With r²SCAN, we obtain for orthorhombic La6Cu2Au (Immm, orthorhombic) an Au 5d orbital occupancy per atom of 9.5 and an occupied Au 5d band center relative to the Fermi level of -4.86 eV.
With r²SCAN+rVV10, we obtain for C14H20O2 (P-1) a Bader volume averaged over C sites of 9.2 Å3, a Bader volume averaged over H sites of 6.6 Å3 and a Bader volume averaged over O sites of 17.4 Å3.